[HSE06] RbK2TbV2O8 (P-3m1) (remark: 4f levels left out): calculated band gap = 5.0 eV